Simulation summary

At the r2SCAN+rVV10 level, Ce1 Cs1 S4 V1 (P2_1/m, no. 11) shows a net magnetic moment μ of 0.29 Bohr magnetons per atom.

According to DFT-PBEsol, Au1 Nb1 Ti2 (Fm-3m, no. 225) has a heat of formation of -0.27 eV per atom.

According to DFT-r2SCAN, In1 La1 Ru1 (Pnma, no. 62) has an average interband ε₂ between 800 and 2500 nm of 43.

According to r2SCAN+rVV10 and r2SCAN, AlCl3 (aluminum trichloride) (C2/m, no. 12) has a Froehlich coupling parameter of the electron polaron of 2.44, a polaronic binding energy of a conduction electron of 124 meV, an effective mass of the electron polaron of 1.6 m_e, a Fröhlich coupling constant α for holes of 3.19, a h⁺ polaron binding energy of 163 meV and a hole polaron effective mass of 3.3 m_e.

At the r2SCAN+rVV10 level, Sr3InN (Pm-3m) shows an ε2^inter(0.5 eV) of 23, an ε2^inter(0.75 eV) of 11, an ε2^inter(1 eV) of 11, an ε2^inter(1.25 eV) of 9.1, an ε2^inter(1.5 eV) of 5.6 and an ε2^inter(2 eV) of 5.8.

According to HSEsol, of the electrons alone, at long wavelengths, As5 Cd2 Ga1 S1 Si2 Zn1 (P1, no. 1) has a birefringence Δn of 0.070 and an optical index n of 3.050.

According to DFT-r2SCAN, Au1 Mg1 Pd1 (P6_3/mmc, no. 194) has a heat of formation of -0.55 eV per atom.

At the DFT-r2SCAN level, MgHf2Pt9 (P4/mmm) shows an ε′(633 nm) of 23 and an Im(ε) at 633 nm of 34.

At the DFT-PBEsol level, B6 Mn5 (Cmmm, no. 65) (ferromagnetic order) shows an incompressibility of 273 GPa.

According to DFT-r2SCAN, Ti3PdN (Cmcm) has a mean atoms-in-molecules (AIM) basin volume for Ti of 10.8 Å^3, a mean atoms-in-molecules (AIM) basin volume for Pd of 24.3 Å^3 and a mean atoms-in-molecules (AIM) basin volume for N of 11.6 Å^3.

At the r2SCANh level, As1 Cu1 Na2 (Cmcm, no. 63) (+2% strain along the [001] axis, no transverse cell relaxation) shows a calculated direct band gap of 1.454 eV, an E(ε) − E(0) of 1.656 meV/atom and a uniaxial stress σ (positive in tension) of 1.240 GPa.

According to DFT-r2SCAN, Ba2Mg (P4/mmm) has a volume magnetization μ0M of 0.003 T and a P(EF) of 15 %.

At the DFT-PBEsol level, K4 Se4 Th1 (C2/m, no. 12) shows a softest optical mode frequency at q = 0 (negative if unstable) of 58.01 1/cm, a ⟨ε∞⟩ of 4.072 and a zero-frequency electronic refractive index (directional average) of 2.018.

According to r2SCAN with spin–orbit coupling, electrons in Co1 Cu1 S4 Sn1 (Imma, no. 74) (remark: The undoped crystal's own electrons and holes change the coefficient by 10 μV/K or more up to 10¹⁹ per cm³ at 600 K and up to 10²⁰ at 900 K, and the second set's often at heavier doping and lower temperature too. Those values hang on the gap, and on giving electrons and holes the same relaxation time. r2SCAN usually makes a gap too narrow) has a thermopower S with 1e+18 carriers/cm³ at 300 K of -570 μV K⁻¹, a thermopower S with 1e+19 carriers/cm³ at 300 K of -373 μV K⁻¹, a thermopower S with 1e+20 carriers/cm³ at 300 K of -191 μV K⁻¹ and a thermopower S with 1e+21 carriers/cm³ at 300 K of -68 μV K⁻¹.

According to DFT-r2SCAN, CuS on β-Ga2O3(100) has an interface energy per unit area of 1.27 J m⁻².

At the DFT-PBEsol level, Au1 O2 Y1 (R-3m, no. 166) (remark: without LO-TO splitting) shows a highest Γ-point phonon frequency of 659 1/cm.

At the r2SCAN+rVV10 level, a BiTeCl/TeO2 van der Waals heterostructure shows an interface binding energy of 11.2 meV/Å², an interface spacing of 2.99 angstrom and an interfacial dipole shift of -0.0114 eV.

At the the study of a defect in HSE06 (with r2SCAN's lattice and size correction) level, cobalt on the aluminum site (Co_Al) in Al1 Cd1 Sb1 Se1 (R3m, no. 160) shows an acceptor transition level of the defect above the valence band maximum (HSE06) of 0.41 eV and a distance of the deepest charge transition level from the closer band edge, calculated with HSE06 of 0.41 eV.

According to DFT-HSE06, Ag1 Ca1 Ni1 Si2 (I-4m2, no. 119) has a softest optical mode frequency at q = 0 (negative if unstable) of 109.0 1/cm.

At the r2SCAN+rVV10 level, Rb31Ga(BF4)2Br24Cl6 (Cmm2) shows a heat of formation of -2.20 eV per atom.

According to DFT-PBEsol, C1 Pd2 V2 (R-3m, no. 166) has a softest optical mode frequency at q = 0 (negative if unstable) of 75.86 1/cm, a phonon-limited basal-plane resistivity at 300 K of 15.85 μΩ-cm, a phonon-limited resistivity along the c axis at 300 K of 70.42 μΩ-cm, an electron-phonon coupling constant λ of 0.561 and an electronic mean free path at T = 300 K of 4.369 nm.

At the DFT-r2SCAN level, Mn1 Na5 S4 (Pmmn, no. 59) shows a shortest Mn–S distance of 2.32 angstrom and a shortest Na–S distance of 2.74 angstrom.

At the r2SCAN+U level, SrCrSi4O10 (P4/ncc) shows an average partial charge on strontium by Bader partitioning of 1.69 e, an average partial charge on chromium by Bader partitioning of 1.47 e, an average partial charge on silicon by Bader partitioning of 3.35 e and an average partial charge on oxygen by Bader partitioning of -1.66 e.

According to r2SCAN+D3(BJ), Sb1 Sc1 Se1 Te2 (R-3m, no. 166) has a volume of 29.2 Å^3/atom.